Simulation summary

ordered W0.5Mo0.5SeTe (P-6m2, No. 187); DFT-PBE (remark: doubtful: it includes the strain energy of another functional's geometry); ΔE_f -0.3 eV/atom
CNNaO (R3m, No. 160), +1.5% (0001) biaxial strain; MACE-MPA-0 (machine-learned potential); strain energy per atom 0.814 meV/atom; average in-plane normal stress (+ tensile, − compressive) 0.560 GPa
MoReS4 (Pmmn, No. 59), sheet, 1 layer thick; rev-vdW-DF2; cleavage energy 0.5 J m-2
rock-salt AsY (Fm-3m, No. 225); DFT-PBE; electronic DOS in a window of about ±0.2 eV centered on the Fermi energy 0.113 states/eV per atom; unscreened plasma energy averaged over polarisation directions 2.469 eV; product of resistivity and electron mean free path, averaged over directions 58.14 10⁻¹⁶ Ω m²